DFT results

| crystal | space group | theory | real relative permittivity (n² − k²) at 633 nm | imaginary part of the dielectric constant at a wavelength of 633 nm |
|---|---|---|---|---|
| ScIr4B | P6/mmm | r2SCAN meta-GGA | -7.1 | 29 |
| Sc3AuGa2 | P4/mmm, No. 123 | r2SCAN meta-GGA | -2.8 | 22 |
| Y8GeSi3Se4 | R-3m | r2SCAN meta-GGA | 4.6 | 10 |
| TiNb2Au | P4/mmm, No. 123 | r2SCAN meta-GGA | -8.3 | 24 |
| Au4InBi | F-43m, No. 216 | r2SCAN meta-GGA | 4.2 | 14 |
| Ba2CuAgN | P21/m, No. 11 | r²SCAN+rVV10 | 5.4 | 13 |
| Sr2Pt4Zn3Sb | P-4m2, No. 115 | r2SCAN meta-GGA | -7.7 | 17 |
| Ca3Cu2Sn3 | C2/m, No. 12 | r2SCAN meta-GGA | -5.5 | 14 |
| CaZn11Al | C2/m, No. 12 | r2SCAN meta-GGA | -22 | 37 |
| Sr2Al2Br | R-3m, No. 166 | r²SCAN+rVV10 | 0.53 | 14 |
| trinickel phosphide (Ni3P) | I-4, No. 82 | r2SCAN meta-GGA | -1.3 | 19 |
| Pd5Pt4In4 | I4/m, No. 87 | r2SCAN meta-GGA | -7.3 | 16 |
| Fe2Pd | Fd-3m, No. 227 | r2SCAN meta-GGA | 3.3 | 20 |
| Sr2PdPt3Ga4 | P-4m2 | r2SCAN meta-GGA | -10 | 15 |
| Ba3GaGe3 | Imm2, No. 44 | r2SCAN meta-GGA | 9.0 | 11 |
| Ca2RuCu3Ga4 | P-4m2, No. 115 | r2SCAN meta-GGA | -13 | 19 |